Calculated properties

Compound; Symmetry; Case; Theory; Result; experiment
CsCl-type LaTl; Pm-3m; -; PBEsol; "ξ0 (clean limit) 1012 nm; electron–phonon coupling constant times mean square phonon energy 27 meV²; clean-limit London penetration depth 69 nm; ωln 4.4 meV"; -
NbCo2Al; P4/mmm; lattice fixed to that of NbRu2Al; LDA; lowest optical phonon frequency at Γ (imaginary shown as negative) 123.1 1/cm; -
Cs4UO5; I4; -; r2SCAN+rVV10; V/N 23.4 A^3/atom; -
WV2Ru; Fm-3m; -; PBE; lowest optical phonon frequency at Γ (imaginary shown as negative) 196.6 1/cm; -
TiTaSi; P4/nmm; -; r2SCAN; V/N 15.5 A^3/atom; -
GaBP2; R3m; under biaxial strain of +3% in the (0001) plane; PBE+D3(BJ); calculated band gap Eg 0.72 eV; -
Fe3P4Se2; P2_1/c; -; r2SCAN; V/N 13.8 A^3/atom; -
LaLuHg2; Fm-3m; -; PBE; net spin moment 0.00 μB/atom; -
WSSe; Cm; two-dimensional crystal, layer count 2; PBE+D3(BJ); cleavage energy 0.61 J/m^2; -
Sr2CoH5; P4/nmm; gap: HSE06, wavelength: 589, thickness: 500; r2SCAN with independent particles and HSE06's gap, at long wavelengths; "zero-frequency IPA refractive index n(0) 2.55; static birefringence Δn (IPA) 0.346"; -
CaLa2TiO6; R-3; (10-14) surface; r2SCAN; surface energy σ 0.91 J/m^2; -
rock-salt silver bromide; -; -; r2SCAN+rVV10; "crystallographic density Dx 6.61 g/cm^3; ΔE vs. competing phases -53 meV per atom; cohesive energy 2.76 eV per atom"; density 6.47 g/cm³ (single crystal, 293 K), cohesive energy 118.7 kcal/mol (NaCl type)